## AgLa5Te4 (Immm)
r2SCAN+rVV10 results
Ag 4d PDOS at EF (states/eV/Ag atom): 0.064
La 5d PDOS at EF (states/eV/La atom): 0.91
La 4f PDOS at EF (states/eV/La atom): 0.13
Te 5s PDOS at EF (states/eV/Te atom): 0.006
Te 5p PDOS at EF (states/eV/Te atom): 0.067

## AlAs2Ti6 (P-62m)
r2SCAN results
Ti 3d PDOS at EF (states/eV/Ti atom): 0.49
Al 3p PDOS at EF (states/eV/Al atom): 0.073
As 4s PDOS at EF (states/eV/As atom): 0.002
As 4p PDOS at EF (states/eV/As atom): 0.055

## As3FLa4 (Cmmm)
r2SCAN+rVV10 results
La 5d PDOS at EF (states/eV/La atom): 0.64
La 4f PDOS at EF (states/eV/La atom): 0.086
As 4s PDOS at EF (states/eV/As atom): 0.002
As 4p PDOS at EF (states/eV/As atom): 0.069
F 2p PDOS at EF (states/eV/F atom): 0.037

## Ir2LaNSi2 (I4/mmm)
r2SCAN results
La 5d PDOS at EF (states/eV/La atom): 0.57
La 4f PDOS at EF (states/eV/La atom): 0.16
Ir 5d PDOS at EF (states/eV/Ir atom): 0.25
Si 3p PDOS at EF (states/eV/Si atom): 0.16
N 2p PDOS at EF (states/eV/N atom): 0.096